First-principles data

According to OFR2, InB4P5 (Imm2, orthorhombic) has a conventional cell volume of 276.8 Å³ and a number of atoms in the cell of 20.
At the DFT (PBE) level, Sr2FeMoO6 (Fm-3m) shows a conventional cell volume (Z = 4) of 504.4 Å³.